formula & space group & system & method & result \\
\hline
orthorhombic GeMg2N4Sn & Pmn21 & oxygen atom occupying a nitrogen lattice site (O_{N}), site 2a at 0 0.67 0.64, in equilibrium with the phases into which the crystal would decompose & r2SCAN with HSE06 band edges & formation energy with Fermi level in mid gap 0.83 eV \\
monoclinic Br2HgN2 & C2/m & - & r2SCAN+rVV10 & mean Bader basin volume (Hg) 23.5 Å³; mean Bader basin volume (N) 19.1 Å³; mean Bader basin volume (Br) 36.8 Å³ \\
cubic Al2Cu3O12Os2Sr & Pn-3 & - & r2SCAN+U & calculated least direct gap 1.18 eV \\
orthorhombic CdNiO6Pd2 & Cmmm & temperature: 300 & Boltzmann equation in PET-MAD, on a structure that the potential relaxed and DFT didn't & share of the lattice thermal conductivity that is tunnelling between modes at 300 K by the Boltzmann equation in a learned potential 0.89 %; share of the heat-carrying phonons' scattering that is by four-phonon collisions at 300 K by the Boltzmann equation in a learned potential 5.7 %; free path beyond which half of the heat is carried at 300 K by the Boltzmann equation in a learned potential 123.5 nm; lattice thermal conductivity along a at 300 K by the Boltzmann equation in a learned potential 24.37 W/(m K); lattice thermal conductivity along b at 300 K by the Boltzmann equation in a learned potential 21.90 W/(m K); lattice thermal conductivity along c at 300 K by the Boltzmann equation in a learned potential 30.33 W/(m K) \\